Calculations on VGa₂AgO₆ (C2/c, No. 15) with r2SCAN shifted to the HSE06 gap yield a refractive index at long wavelengths of 1.95, an electronic permittivity of 3.81, a refractive index at 589 nm of 2.01, a birefringence at long wavelengths of 0.059, a birefringence at 589 nm of 0.070 and a Abbe number of 22.
With r2SCAN+rVV10 shifted to the HSE06 gap, we obtain for PaCs₂Cl₆ (P3̄m1, No. 164) a refractive index at long wavelengths of 1.69, an electronic permittivity of 2.86, a refractive index at 589 nm of 1.71, a birefringence at long wavelengths of 0.016, a birefringence at 589 nm of 0.018 and a Abbe number of 49.
Calculations on C₆H₉ClN₂O₂ (C2/c, No. 15) with r2SCAN+rVV10 shifted to the HSE06 gap yield a refractive index at long wavelengths of 1.70, an electronic permittivity of 2.90, a refractive index at 589 nm of 1.73, a birefringence at long wavelengths of 0.212, a birefringence at 589 nm of 0.230 and a Abbe number of 44.
With r2SCAN shifted to the HSE06 gap, we obtain for Na2YbMoO4(PO4) (Ibca) a refractive index at long wavelengths of 1.64, an electronic permittivity of 2.69, a refractive index at 589 nm of 1.65, a birefringence at long wavelengths of 0.041, a birefringence at 589 nm of 0.044 and a Abbe number of 68.
Calculations on Ti₅La₄Te₃O₂₄ (P1, No. 1) with r2SCAN shifted to the HSE06 gap yield a refractive index at long wavelengths of 2.09, an electronic permittivity of 4.37, a refractive index at 589 nm of 2.15, a birefringence at long wavelengths of 0.115, a birefringence at 589 nm of 0.136 and a Abbe number of 23.
With r2SCAN shifted to the HSE06 gap, we obtain for AuSbOSe (P2₁, No. 4) a refractive index at long wavelengths of 2.54, an electronic permittivity of 6.47, a refractive index at 589 nm of 2.79, a birefringence at long wavelengths of 0.071, a birefringence at 589 nm of 0.084 and an onset of direct absorption at 1 per μm of 2.58 eV.
Calculations on MnSrNaBr₅ (C2/c, No. 15) with r2SCAN+U+rVV10 shifted to the HSE06 gap yield a refractive index at long wavelengths of 1.71, an electronic permittivity of 2.93, a refractive index at 589 nm of 1.74, a birefringence at long wavelengths of 0.014, a birefringence at 589 nm of 0.016 and a Abbe number of 32.
With r2SCAN+rVV10 shifted to the HSE06 gap, we obtain for C₂₄H₂₂N₄O₈S₂ (P1̄, No. 2) a refractive index at long wavelengths of 1.80, an electronic permittivity of 3.25, a refractive index at 589 nm of 1.86, a birefringence at long wavelengths of 0.399, a birefringence at 589 nm of 0.452 and a Abbe number of 19.
With r2SCAN+rVV10 shifted to the HSE06 gap, we obtain for GaTeS₃ (P2₁/c, No. 14) a refractive index at long wavelengths of 4.26, an electronic permittivity of 18.1, a refractive index at 589 nm of 2.46, a birefringence at long wavelengths of 3.284, a birefringence at 589 nm of 1.536 and an onset of direct absorption at 1 per μm of 0.69 eV.
With r2SCAN+rVV10 shifted to the HSE06 gap, we obtain for UNaK₂Se₄ (P2/m, No. 10) a refractive index at long wavelengths of 2.31, an electronic permittivity of 5.31, a refractive index at 589 nm of 2.54, a birefringence at long wavelengths of 0.303, a birefringence at 589 nm of 0.439 and an onset of direct absorption at 1 per μm of 2.00 eV.
Calculations on Sn₄SrTe₆ (P1, No. 1) with r2SCAN+rVV10 shifted to the HSE06 gap yield a refractive index at long wavelengths of 4.54, an electronic permittivity of 20.6, a refractive index at 589 nm of 3.83, a birefringence at long wavelengths of 1.945, a birefringence at 589 nm of 2.100 and an onset of direct absorption at 1 per μm of 0.79 eV.
With r2SCAN+rVV10 shifted to the HSE06 gap, we obtain for C₁₄H₂₀BClFeOSn (P1̄, No. 2) a refractive index at long wavelengths of 1.73, an electronic permittivity of 3.00, a refractive index at 589 nm of 1.76, a birefringence at long wavelengths of 0.083, a birefringence at 589 nm of 0.102 and a Abbe number of 37.
With r2SCAN shifted to the HSE06 gap, we obtain for ScBiO₄ (Cmmm, No. 65) a refractive index at long wavelengths of 2.20, an electronic permittivity of 4.84, a refractive index at 589 nm of 2.35, a birefringence at long wavelengths of 0.179, a birefringence at 589 nm of 0.214 and an onset of direct absorption at 1 per μm of 2.39 eV.
Calculations on Cu₂GdLaO₂Te₂ (P4mm, No. 99) with r2SCAN shifted to the HSE06 gap yield a refractive index at long wavelengths of 2.79, an electronic permittivity of 7.78, a refractive index at 589 nm of 3.11, a birefringence at long wavelengths of 0.050, a birefringence at 589 nm of 0.124 and an onset of direct absorption at 1 per μm of 2.30 eV.
Calculations on ScThI6 (P-31m) with r2SCAN+rVV10 shifted to the HSE06 gap yield a refractive index at long wavelengths of 2.32, an electronic permittivity of 5.38, a refractive index at 589 nm of 2.83, a birefringence at long wavelengths of 0.554, a birefringence at 589 nm of 1.503 and an onset of direct absorption at 1 per μm of 1.50 eV.
With r2SCAN+rVV10 shifted to the HSE06 gap, we obtain for C₁₈H₂₂CuN₄O₆ (P1̄, No. 2) a refractive index at long wavelengths of 1.69, an electronic permittivity of 2.85, a refractive index at 589 nm of 1.72, a birefringence at long wavelengths of 0.271, a birefringence at 589 nm of 0.304 and a Abbe number of 31.